{"compound": "Mg5In", "space_group": "P-62m, no. 189", "method": "DFT-PBEsol", "unit cell volume [Å³]": 134.0, "number of formula units Z": 1}